Compound	Space group	Functional	Remark	Result
amorphous Ge69Nb26Ti5 oxide	-	r2SCAN+rVV10	a learned potential made the glass	dens. 3.891 g/cm^3; modulus of elasticity in tension 54.983 GPa; mean cationic coordination number ⟨CN⟩ 4.505; average bond length 1.818 Å; formation energy -2.110 eV atom⁻¹
η-Hf3N2	R-3m	r²SCAN	-	crystallographic density D_x 13.50 g/cm^3; cohesive energy per atom 7.34 eV atom⁻¹; DOS at the Fermi level 0.251 per eV per atom
YGa3	P63/mmc	r²SCAN	-	crystallographic density D_x 6.45 g/cm^3; E_compound − E_competing phases 8 meV/atom; cohesive energy per atom 3.74 eV atom⁻¹; DOS at the Fermi level 0.25 per eV per atom
amorphous Zr0.5Hf0.25Y0.25O1.88	-	r2SCAN+rVV10	a learned potential made the glass	mass density ρ_m 6.46 g/cm^3
Ga5Al3Bi8	R3m	r²SCAN	-	crystallographic density D_x 6.789 g/cm^3; average distance from each atom to its closest neighbor 2.751 Å; a 4.505 Å; unit-cell parameter c 87.71 Å; average distance from the Bi site to its 4 nearest neighbors 2.753 Å
Tb3RhGe3	C2/m	r²SCAN	-	crystallographic density D_x 8.88 g/cm^3; E_compound − E_competing phases 2 meV/atom; DOS at the Fermi level 0.46 per eV per atom
DyPdSb	P63mc, No. 186	r²SCAN	-	crystallographic density D_x 9.65 g/cm^3; E_compound − E_competing phases 63 meV/atom; DOS at the Fermi level 0.07 per eV per atom
Ti4Cr2InSn	P-4m2, No. 115	r²SCAN	-	crystallographic density D_x 6.30 g/cm^3; E_compound − E_competing phases 14 meV/atom; cohesive energy per atom 4.14 eV atom⁻¹; DOS at the Fermi level 0.47 per eV per atom